Computed values

At the AFQMC on cohesion (against r2SCAN+rVV10) level, the calcium cadmium antimonide CaCd2Sb2 (space group P-3m1) shows an AFQMC correction to the cohesive energy of -0.24 eV atom⁻¹.